## Ge1 In2 Mn1 O6 (R3)
HSE06 results
sizes of the largest moments within atomic spheres (Mn): 4.16 μB

## O3 V1 Zn1 (P1̄)
HSE06 results
sizes of the largest moments within atomic spheres (V): 0.77 μB